r2SCAN predicts that Na<sub>5</sub>Ni<sub>2</sub>Sn<sub>5</sub>As<sub>6</sub> [No. 156] has a volume of the conventional unit cell (18 atoms) of 432.5 Å³ and a volume per atom of 24.03 Å³.

HSE06 gives Ca<sub>4</sub>Ag<sub>4</sub>BiSb<sub>3</sub> [No. 6] a cell volume V (Z = 1) of 306.8 Å³ and a volume per atom of 25.56 Å³.

r2SCAN gives Ruddlesden–Popper Sr<sub>3</sub>Ru<sub>2</sub>O<sub>7</sub> [No. 68] a cell volume (Z = 4) of 629.8 Å³.

PBEsol gives PdPtGe<sub>2</sub> [No. 26] a conventional cell volume of 128.1 Å³ and a number of atoms in the cell of 8.

r2SCAN+rVV10 gives MnIn31As31Se [R3m] a unit cell volume (hexagonal axes, Z = 3) of 5384 Å³ and a volume per atom of 28.04 Å³.

PET-OMAD-S (machine-learned potential) gives Li<sub>3</sub>PS<sub>4</sub> [No. 121] a unit cell volume (Z = 2) of 305.7 Å³.

r2SCAN gives Sc<sub>5</sub>Mg<sub>2</sub>Ni<sub>2</sub>Cu [No. 127] a conventional cell volume of 389.4 Å³ and a number of atoms in the cell of 20.

r2SCAN+rVV10 gives C<sub>12</sub>H<sub>15</sub>CuN<sub>3</sub>O<sub>5</sub> [No. 2] a unit cell volume of 729.4 Å³ and a number of atoms in the cell of 72.